## Bi₂CoMnV₂ (space group R3m, #160)
r2SCAN results
unit cell volume (hexagonal axes): 310.8 Å³
number of atoms in the cell: 18

## K2NiF4-type VSr₂O₄
PBEsol results
unit cell volume (14 atoms): 179.5 Å³
volume per atom: 12.82 Å³

## PtCu2Al (space group F-43m)
LDA results
unit cell volume: 202.4 Å³
number of formula units Z: 4

## ZnHgMg₂Te₄ (space group Pm, #6)
SevenNet-l3i5 (machine-learned potential) results
unit cell volume (8 atoms): 271.3 Å³

## cadmium pyrosulfate (space group P2₁/c, #14)
r2SCAN results
unit cell volume (Z = 4): 561.2 Å³

## Li₂KAs (space group Pmmn, #59)
PBE results
unit cell volume: 190.2 Å³
number of formula units Z: 2

## NbTi₃CN₂ (space group Imm2, #44)
PET-OMat-S (machine-learned potential) results
unit cell volume (14 atoms): 161.5 Å³
volume per atom: 11.54 Å³

## BaNbS3 (space group Pm-3m)
PET-MAD-S 1.6 (machine-learned potential) results
unit cell volume: 116.4 Å³
number of atoms in the cell: 5
volume per atom: 23.29 Å³

## Ga3P2As (space group Imm2)
LDA results
unit cell volume: 244.8 Å³
number of atoms in the cell: 12

## Nb₄TiS₄ (space group R-3m, #166)
r2SCAN results
unit cell volume (hexagonal axes): 427.1 Å³
number of atoms in the cell: 27

## Pt₂Ta₅ (space group I4/mmm, #139)
r2SCAN results
unit cell volume (Z = 2): 242.1 Å³
volume per atom: 17.29 Å³

## Na₂GeO₂ (space group C2/c, #15)
MACE-MPA-0 (machine-learned potential) results
unit cell volume: 342.7 Å³
number of atoms in the cell: 20

## In₂CdBa₃ (space group P-3m1, #164)
r2SCAN results
unit cell volume: 231.1 Å³
number of atoms in the cell: 6

## MoNbSi₂C₄ (space group P3m1, #156)
HSE06 results
unit cell volume (Z = 1): 94.83 Å³

## PbHfSe3 (space group Pnma)
r2SCAN+rVV10 results
unit cell volume: 534.4 Å³
number of formula units Z: 4

## AlGa₂ZnCa (space group I-4m2, #119)
r2SCAN results
unit cell volume (Z = 2): 190.8 Å³
volume per atom: 19.08 Å³

## Al₂InSc₃N₆ (space group P4mm, #99)
PBE results
unit cell volume: 131.0 Å³
number of atoms in the cell: 12
volume per atom: 10.91 Å³

## CsCaN₃Cl₂ (space group Pnma, #62)
r2SCAN results
unit cell volume (Z = 4): 723.5 Å³

## SnGePAs (space group R3m, #160)
PBEsol results
unit cell volume (hexagonal axes): 290.3 Å³
number of formula units Z: 3
volume per atom: 24.19 Å³

## Zn₂Sc (space group Fd-3m, #227)
PET-MAD-S 1.6 (machine-learned potential) results
unit cell volume (24 atoms): 393.2 Å³
volume per atom: 16.38 Å³

## SiOTe (space group P2₁/c, #14)
r2SCAN+rVV10 results
unit cell volume: 299.9 Å³
number of atoms in the cell: 12

## caesium tetrafluoroaluminate (space group I-4m2, #119)
PBEsol results
unit cell volume: 229.8 Å³
number of atoms in the cell: 12

## Y₂Ti₆N (space group P-3m1, #164)
HSE03 results
unit cell volume (Z = 1): 169.5 Å³
volume per atom: 18.84 Å³

## IrRh₂H₂ (space group I4/mmm, #139)
r2SCAN results
unit cell volume: 93.50 Å³
number of formula units Z: 2